DFT results

1. Sc2CuLiO2Se2 (P-4m2, tetragonal): HSEsol unit cell volume (8 atoms) 114.9 Å³
2. Ni2Fe (I4/mmm, tetragonal): PET-OMat-S (machine-learned potential) unit cell volume (Z = 2) 66.16 Å³
3. MoHfN2 (P-3m1, trigonal): DFT (r2SCAN) unit cell volume 86.01 Å³, number of formula units Z 2
4. HfTaC2 (P4/mmm, tetragonal): DFT-PBE unit cell volume 47.26 Å³, number of atoms in the cell 4, volume per atom 11.82 Å³
5. SnSiC2 (P-4m2, tetragonal): PET-OMat-S (machine-learned potential) unit cell volume 52.72 Å³, number of formula units Z 1
6. NASICON-type RbTi2P3O12: revPBE unit cell volume (hexagonal axes) 1498 Å³, number of formula units Z 6
7. Al4Se3S (Cm, monoclinic): rVV10 unit cell volume 397.3 Å³, number of formula units Z 2, volume per atom 24.83 Å³
8. VO4BFH (P-1, triclinic): r2SCAN+U+rVV10 unit cell volume (32 atoms) 358.1 Å³
9. Ga2Cd3ZnN2O4 (P1, triclinic): SevenNet-l3i5 (machine-learned potential) unit cell volume 170.7 Å³, number of formula units Z 1, volume per atom 14.23 Å³
10. TeO2 (C2/c): r2SCAN+rVV10 unit cell volume 183.8 Å³, number of atoms in the cell 12
11. AlZnON (I41md, tetragonal): r2SCANh unit cell volume (Z = 8) 288.3 Å³
12. calcium cyanamide (R-3m, rhombohedral): DFT-PBEsol (remark: doubtful: it relaxed to a cell whose proportions differ from the given one's by over 8%) unit cell volume (hexagonal axes, 12 atoms) 171.7 Å³